amorphous Ge$_{28}$Se$_{36}$Si$_{36}$
functional: r2SCAN with HSE06's shift
remark: a learned potential made the glass; this method failed a lab check: Tauc gap, between like materials
calculated Tauc band gap: 1.20 eV

amorphous Si91B9 oxynitride with 38% N
functional: r2SCAN with HSE06's shift
remark: a learned potential made the glass
calculated Tauc band gap: 5.161 eV
index of refraction at 633 nm: 1.639

amorphous La$_{0.44}$W$_{0.3}$Nb$_{0.26}$O$_{2.21}$
functional: r2SCAN with HSE06's shift
remark: a learned potential made the glass
calculated Tauc band gap: 4.584 eV
index of refraction at 633 nm: 2.009

amorphous Ge$_{38}$Sb$_{24}$Se$_{38}$
functional: r2SCAN with HSE06's shift
remark: a learned potential made the glass; this method failed a lab check: Tauc gap, between like materials
calculated Tauc band gap: 0.615 eV

amorphous Si$_{0.75}$K$_{0.25}$O$_{1.625}$
functional: r2SCAN with HSE06's shift
remark: a learned potential made the glass
calculated Tauc band gap: 6.33 eV
index of refraction at 633 nm: 1.467

amorphous Sr36Hf35Al29 oxide
functional: r2SCAN with HSE06's shift
remark: a learned potential made the glass
calculated Tauc band gap: 5.502 eV
index of refraction at 633 nm: 1.823

amorphous Zr$_{0.54}$Si$_{0.46}$O$_{x}$N$_{y}$ (N/(N+O) = 0.13)
functional: r2SCAN with HSE06's shift
remark: a learned potential made the glass
calculated Tauc band gap: 4.378 eV
index of refraction at 633 nm: 1.971

amorphous La$_{0.5}$Ta$_{0.5}$O$_{2}$
functional: r2SCAN with HSE06's shift
remark: a learned potential made the glass
calculated Tauc band gap: 5.092 eV
index of refraction at 633 nm: 2.068

amorphous Si$_{0.79}$Al$_{0.11}$Ba$_{0.1}$O$_{1.845}$
functional: r2SCAN with HSE06's shift
remark: a learned potential made the glass
calculated Tauc band gap: 6.866 eV
index of refraction at 633 nm: 1.513

amorphous Al70Hf30 oxynitride with 39% N
functional: r2SCAN with HSE06's shift
remark: a learned potential made the glass
calculated Tauc band gap: 4.173 eV
index of refraction at 633 nm: 2.034